First-principles data

When P-4m2 Ga2AsP(100) [zincblende (110)] on I-42d CuGaS2(101) is calculated with r²SCAN+rVV10 with HSE06 band edges, the hole barrier from Ga2AsP into CuGaS2 is 0.420 eV and the electron barrier from CuGaS2 into Ga2AsP is -0.00346 eV.

When BaTiO3 (210) [P4mm] covered by SnO (001) [P4/nmm] is calculated with r²SCAN+rVV10 with HSE06 band edges, the hole barrier from SnO into BaTiO3 is 3.03 eV and the electron barrier from BaTiO3 into SnO is -0.0159 eV.

We ran r²SCAN+rVV10 with HSE06 band edges on I-42d CuGaS2(110) on P2/c InNbO4(110) and found that its hole barrier from CuGaS2 into InNbO4 is 2.71 eV and its electron barrier from InNbO4 into CuGaS2 is 0.02 eV.

When AlSb (111)B [F-43m] covered by InP (111)A [F-43m], fit 3 is calculated with r²SCAN+rVV10 (remark: not checked against measurements), the hole barrier from InP into AlSb is -0.60 eV and the electron barrier from AlSb into InP is -0.81 eV.

When Pnma BaCO3(101) on I-43d Bi4Ge3O12(100) is calculated with r²SCAN+rVV10 with HSE06 band edges, the hole barrier from BaCO3 into Bi4Ge3O12 is 0.35 eV.

When BaTiO3 (110) [P4mm] covered by TlI (111) [Cmcm] is calculated with r²SCAN+rVV10 with HSE06 band edges, the hole barrier from TlI into BaTiO3 is 1.44 eV.

When Ge (100) [Fd-3m] covered by Si (100) [Fd-3m], fit 2 is calculated with hybrid DFT (HSE06), the hole barrier from Si into Ge is -0.80 eV. When the interface of Si with Ge is measured, the valence band offset is 0.74 eV (in size, Ge grown on Si, not strain-free).

We ran r²SCAN+rVV10 with HSE06 band edges on CuInS2 (101) [I-42d] covered by Li2Se (110) [Fm-3m] and found that its hole barrier from Li2Se into CuInS2 is -0.697 eV and its electron barrier from CuInS2 into Li2Se is 1.79 eV.

When KHoS2 (10-14) [R-3m] covered by CrN (100) [Fm-3m] is calculated with r²SCAN+rVV10 with HSE06 band edges (remark: 4f levels left out), the hole barrier from CrN into KHoS2 is 0.97 eV and the electron barrier from KHoS2 into CrN is -0.60 eV.

We ran r²SCAN+rVV10 with HSE06 band edges on SrZrO3 (001) [Pnma] covered by ScAlN2 (010) [Pmc21] [wurtzite (10-10)] and found that its hole barrier from ScAlN2 into SrZrO3 is 2.19 eV and its electron barrier from SrZrO3 into ScAlN2 is 1.10 eV.

We ran r²SCAN+rVV10 with HSE06 band edges on CsS (011) [Immm] covered by ZnS (110) [F-43m] and found that its hole barrier from ZnS into CsS is -2.69 eV and its electron barrier from CsS into ZnS is -1.99 eV.

When BiTaO4 (010) [Pnna] covered by Nb2O5 (100) [C2/c] is calculated with r²SCAN+rVV10 with HSE06 band edges, the hole barrier from Nb2O5 into BiTaO4 is -0.602 eV and the electron barrier from BiTaO4 into Nb2O5 is -0.709 eV.

We ran r²SCAN+rVV10 with HSE06 band edges on Ba2ZnO3 (001) [C2/c] covered by AlAs (100) [F-43m] and found that its hole barrier from AlAs into Ba2ZnO3 is 2.30 eV and its electron barrier from Ba2ZnO3 into AlAs is -0.19 eV.

We ran r²SCAN+rVV10 with HSE06 band edges on BiVO4 (110) [C2/c] covered by Pr2O2Se (01-11) [P-3m1], fit 2 (remark: 4f levels left out) and found that its hole barrier from Pr2O2Se into BiVO4 is 1.83 eV and its electron barrier from BiVO4 into Pr2O2Se is 1.70 eV.

When RbPrSe2 (0001) [R-3m] covered by GeSb2Te4 (0001) [R-3m] is calculated with r²SCAN+rVV10 with HSE06 band edges (remark: 4f levels left out), the hole barrier from GeSb2Te4 into RbPrSe2 is -0.160 eV and the electron barrier from RbPrSe2 into GeSb2Te4 is -2.45 eV.

We ran r²SCAN+rVV10 with HSE06 band edges on R-3 CaSnO3(0001) on R-3m GeSb2Te4(0001) and found that its hole barrier from CaSnO3 into GeSb2Te4 is -1.93 eV and its electron barrier from GeSb2Te4 into CaSnO3 is 2.64 eV.

When CuAlS2 (110) [I-42d] covered by Lu2Sn2O7 (110) [Fd-3m] is calculated with r²SCAN+rVV10 with HSE06 band edges, the hole barrier from Lu2Sn2O7 into CuAlS2 is -2.10 eV and the electron barrier from CuAlS2 into Lu2Sn2O7 is -0.78 eV.

We ran hybrid DFT (HSE06) on MgGeAs2 (001) [I-42d] covered by InP (100) [F-43m] (remark: not checked against measurements) and found that its hole barrier from InP into MgGeAs2 is -0.23 eV and its electron barrier from MgGeAs2 into InP is -0.37 eV.

We ran r²SCAN+rVV10 with HSE06 band edges on AgAlSe2 (110) [I-42d] covered by MgGeP2 (110) [I-42d] (remark: not checked against measurements) and found that its hole barrier from MgGeP2 into AgAlSe2 is 0.24 eV and its electron barrier from AgAlSe2 into MgGeP2 is 0.01 eV.

When Au2O3 (010) [Fdd2] covered by La2O3 (0001) [P-3m1] is calculated with r²SCAN+rVV10 with HSE06 band edges, the hole barrier from La2O3 into Au2O3 is -0.329 eV and the electron barrier from Au2O3 into La2O3 is 2.44 eV.

When Ge2Sb2Te5 (0001) [P-3m1] covered by HfO2 (111) [Fm-3m] is calculated with r²SCAN+rVV10 with HSE06 band edges, the hole barrier from HfO2 into Ge2Sb2Te5 is -2.79 eV and the electron barrier from Ge2Sb2Te5 into HfO2 is 2.31 eV.

When R-3m YOF(0001) on P6322 BaAl2O4(0001) is calculated with r²SCAN+rVV10 with HSE06 band edges, the hole barrier from YOF into BaAl2O4 is -0.36 eV and the electron barrier from BaAl2O4 into YOF is 0.66 eV.

When Ba2ZnN2 (110) [I4/mmm] covered by CdSnAs2 (101) [I-42d] is calculated with r²SCAN+rVV10 with HSE06 band edges, the hole barrier from CdSnAs2 into Ba2ZnN2 is 0.30 eV and the electron barrier from Ba2ZnN2 into CdSnAs2 is -0.69 eV.

We ran r²SCAN+rVV10 with HSE06 band edges on Fm-3m Mg2Sn(111) on Pnma SrCaGe(001) and found that its hole barrier from Mg2Sn into SrCaGe is 0.19 eV and its electron barrier from SrCaGe into Mg2Sn is -0.62 eV.